DFT results

r2SCAN+rVV10 run on K2NdSmS4 (space group P2/m, monoclinic) finished: volume of the unit cell = 216.2 Å³, number of atoms in the cell = 8
HSE06 hybrid DFT run on Sr2SiO4 (space group Pnma) finished: volume of the unit cell = 449.4 Å³, number of atoms in the cell = 28
SevenNet-l3i5 (machine-learned potential) run on cubic perovskite lead metastannate finished: volume of the unit cell (Z = 1) = 70.23 Å³
SevenNet-l3i5 (machine-learned potential) run on Hf3Ni2Cu (space group P4/mmm) finished: volume of the unit cell (6 atoms) = 98.89 Å³
r2SCAN+rVV10 run on SnS2 (space group Pnma) finished: volume of the unit cell = 272.4 Å³, number of atoms in the cell = 12
r2SCAN meta-GGA run on Ag2BeSiS4 (space group I-4, tetragonal) finished: volume of the unit cell = 305.8 Å³, number of formula units Z = 2
r2SCAN+rVV10 run on CsAlTe2 (space group I-4m2, tetragonal) finished: volume of the unit cell (8 atoms) = 288.0 Å³
r2SCAN meta-GGA run on Ta3NbO8 (space group C2) finished: volume of the unit cell = 276.5 Å³, number of atoms in the cell = 24
PBEsol+D3(BJ)-ATM run on YAlO3 (yttrium orthoaluminate) (space group Imma, orthorhombic) finished: volume of the unit cell = 198.2 Å³, number of atoms in the cell = 20
DFT-LDA run on Hg2Ge2P3As (space group C2, monoclinic) finished: volume of the unit cell = 360.6 Å³, number of formula units Z = 2
r2SCAN+rVV10 run on VPdCuP2 (space group P21/m) finished: volume of the unit cell = 272.2 Å³, number of atoms in the cell = 20, volume per atom = 13.61 Å³
DFT (PBEsol) run on NaAgH2O2 (space group Pm, monoclinic) finished: volume of the unit cell (6 atoms) = 62.76 Å³
r2SCAN meta-GGA run on K2Pd3O4 (space group R-3m, rhombohedral) finished: volume of the unit cell (hexagonal axes) = 482.2 Å³, number of formula units Z = 3
optB86b-vdW run on Ir2ZnGa (space group P4/mmm, tetragonal) finished: volume of the unit cell = 55.26 Å³, number of atoms in the cell = 4
DFT (PBE) run on ordered AlP0.5As0.5 (space group R3m, rhombohedral) finished: volume of the unit cell (hexagonal axes) = 269.0 Å³, number of atoms in the cell = 12, volume per atom = 22.42 Å³
DFT (PBEsol) run on ZnN2 (space group C2/m, monoclinic) finished: volume of the unit cell = 78.89 Å³, number of atoms in the cell = 6, volume per atom = 13.15 Å³
r2SCAN meta-GGA run on NaTi3N4 (space group R-3m, rhombohedral) finished: volume of the unit cell (hexagonal axes, Z = 3) = 247.4 Å³
r2SCAN meta-GGA run on GdB6 (space group Pm-3m) finished: volume of the unit cell (Z = 1) = 68.95 Å³
r2SCAN meta-GGA run on Mg2Ru4Al3 (space group I4/mmm) finished: volume of the unit cell (18 atoms) = 262.8 Å³
HSE06 hybrid DFT run on Mn2CoIn (space group F-43m, cubic) (remark: not the ground state) finished: volume of the unit cell = 271.7 Å³, number of atoms in the cell = 16, volume per atom = 16.98 Å³
r2SCAN meta-GGA run on In3P2As (space group Imm2, orthorhombic) finished: volume of the unit cell = 319.4 Å³, number of formula units Z = 2
rev-vdW-DF2 run on AuInS2 (space group Pmn21, orthorhombic) finished: volume of the unit cell = 201.7 Å³, number of atoms in the cell = 8
SevenNet-0 (machine-learned potential) run on ordered Al0.5In0.5N (space group C2/m, monoclinic) finished: volume of the unit cell = 175.8 Å³, number of atoms in the cell = 16
r2SCAN+SOC run on Nb2Ge3 (space group I4/mmm, tetragonal) finished: volume of the unit cell = 164.4 Å³, number of formula units Z = 2, volume per atom = 16.44 Å³